Computed values

Within DFT-r2SCAN, Nb2Rh9Cu [P4/mmm] is found to have a Nb 4d orbital occupancy per atom of 4.0, a Nb 4d-band center vs. EF (occupied states) of -3.23 eV, a Rh 4d orbital occupancy per atom of 8.2, a Rh 4d-band center vs. EF (occupied states) of -2.90 eV, a Cu 3d orbital occupancy per atom of 9.7 and a Cu 3d-band center vs. EF (occupied states) of -2.57 eV.
Conduction electrons in orthorhombic lanthanum tantalate [Pbca] was studied in r2SCAN + SOC, where its thermopower at 900 K for a doping level of 1e+18 cm⁻³ equals -643 μV K⁻¹, its thermopower at 900 K for a doping level of 1e+19 cm⁻³ equals -444 μV K⁻¹, its thermopower at 900 K for a doping level of 1e+20 cm⁻³ equals -246 μV K⁻¹ and its thermopower at 900 K for a doping level of 1e+21 cm⁻³ equals -65 μV K⁻¹.
Within DFT-HSE06, monoclinic Cu2CdGeSe2S2 [C2] is found to have a calculated VBM–CBM gap of 1.24 eV.
cubic Rb2PbNiF6 [Fm-3m] was studied in r2SCAN+U, where its magnitude of the Ni spin magnetic moment with spin-orbit coupling equals 1.74 μ_B.
Within r2SCAN+rVV10, (NH4)2PuCl6 [Fm-3m] is found to have an E_f of -1.13 eV atom⁻¹.
Within a dielectric-dependent hybrid + SOC, CaSnO3/SrTiO3 on SrTiO3(001) (remark: this method failed a lab check: barrier for electrons) is found to have a CBM of the second layer relative to the first layer of -0.633 eV.
Within DFT-r2SCAN, tetragonal La2CuN2F2 [I4/mmm] (absolute temperature 600 K) is found to have a frequency at 50% cumulative lattice thermal conductivity of 73 cm⁻¹ and a frequency at 90% cumulative lattice thermal conductivity of 248 cm⁻¹.
Within BEEF-vdW, tetragonal Au8Cu(001) surface [I4/mmm] (slab thickness = 7.9 Å) (remark: doubtful: it includes the strain energy of another functional's geometry) is found to have a surface energy γ of 0.89 J/m2.
Fe3Pt13 [Amm2] was studied in DFT-r2SCAN, where its calculated VBM–CBM gap equals 0.00 eV.
Within SevenNet-l3i5 (machine-learned potential), rhombohedral MgZnSe2 [R3m] is found to have an elastic tensor component C44 of 14.10 GPa, a Poisson's ratio νH in the Hill approximation of 0.343, a speed of sound (longitudinal, polycrystalline) of 4.139 km s⁻¹, a transverse wave speed cT in a polycrystalline solid of 2.023 km s⁻¹ and an elastic Debye temperature θD of 230.2 K.
cubic NbCo4Ga [F-43m] was studied in DFT-r2SCAN, where its cell volume per atom equals 12.5 A^3/atom.
Within HSE06 + SOC, conduction electrons in rhombohedral GaAlSbAs [R3m] is found to have a thermopower at 900 K for a doping level of 1e+18 cm⁻³ of -66 μV K⁻¹ and a thermopower at 900 K for a doping level of 1e+19 cm⁻³ of -106 μV K⁻¹.
Ga2Ti5N3 [R-3m] was studied in DFT-r2SCAN, where its electrical resistivity along the a axis at room temperature equals 52 micro-ohm cm and its resistivity ρc at room temperature equals 72 micro-ohm cm.
orthorhombic Hf3P2 [Pnma] was studied in DFT-r2SCAN, where its real dielectric function ε1(633 nm) equals 2.5 and its Im(ε) at 633 nm equals 19.
rhombohedral Sr2Rh3Ir [R-3m] was studied in DFT-r2SCAN, where its 11 component of the elastic stiffness tensor in Voigt notation equals 188 GPa, its 12 component of the elastic stiffness tensor in Voigt notation equals 86.7 GPa, its 13 component of the elastic stiffness tensor in Voigt notation equals 99.4 GPa, its 33 component of the elastic stiffness tensor in Voigt notation equals 204 GPa, its 44 component of the elastic stiffness tensor in Voigt notation equals 43.3 GPa and its 14 component of the elastic stiffness tensor in Voigt notation equals 5.1 GPa.
Within r2SCAN+U, monoclinic Y2MnPdO6 [P2_1/c] is found to have an effective density of states in the valence band at room temperature of 3.4e+19 cm^-3, a spacing between the uppermost valence band and the next one of like spin of 0.00 eV and an energy separation between the spin-up and spin-down valence-band maxima of 1.17 eV.
Within DFT-r2SCAN, orthorhombic TaAl [Cmmm] is found to have an unscreened intraband plasma energy of 5.36 eV, a minimum unscreened ħω_p over polarizations of 4.59 eV, an energy of the lowest plasmon mode of 17.20 eV, a plasmonic quality factor −ε1/ε2 at 633 nm of 0.40, a solar absorptance αs (opaque) of 35 % and a fraction of daylight transmitted by a 10-nm-thick film of 25 %.
Within r2SCAN+rVV10, rhombohedral K3Pm3US8 [R-3m] is found to have a minimum uranium–sulfur bond distance d_min of 2.73 Å, a minimum promethium–sulfur bond distance d_min of 2.83 Å and a minimum potassium–sulfur bond distance d_min of 3.20 Å.
Within DFT-r2SCAN, monoclinic Mg4Ti3O10 [C2] is found to have an E_f of -3.17 eV atom⁻¹.
Within DFT-r2SCAN, the (01-12) surface of Ni31Si12 [P321] (no spin) is found to have an electron work function of 4.81 eV.
orthorhombic Cu2Cr3HfS8 [Pmna] was studied in DFT-r2SCAN, where its magnetic moment at the Cu site equals -0.13 μ_B.
CaLa3Sb4 [Pm-3m] was studied in r2SCAN+rVV10, where its DOS at the Fermi level equals 0.60 per eV per atom.
tetragonal Y5Ni2Bi [I4/mcm] was studied in DFT-r2SCAN, where its bulk modulus equals 63 GPa.
monoclinic InAl7As7P [Cm] (under biaxial strain of +3% in the (100) plane) was studied in DFT-r2SCAN (remark: doubtful), where its electron effective mass m* equals 0.34 m0.